Computed values

We ran r2SCAN+U, scaled to measurement on Ga$_{2}$Zn$_{5}$Mg$_{6}$Sb$_{2}$O$_{18}$F$_{2}$ (I$\bar{4}$) (ion: Mn2+) and found that its photoluminescence (PL) emission energy of divalent manganese from r2SCAN with a Hubbard U correction is 2.54 eV.
When MgGeTeO6 (P-31c) is calculated with r2SCAN+U, scaled to measurement, the photoluminescence (PL) emission energy of divalent manganese from r2SCAN with a Hubbard U correction is 2.05 eV.